Calculated properties

compound  space group  theory  result
Rb2PbAs2O7  C2/c  r2SCAN  heat of formation -1.66 eV atom⁻¹
Rb2NaPbF6  I4/m  r2SCAN  E_hull 41 meV atom⁻¹; atomization energy per atom 3.77 eV atom⁻¹; ρ 4.83 g/cm^3; formation enthalpy with spin-orbit coupling -2.671 eV atom⁻¹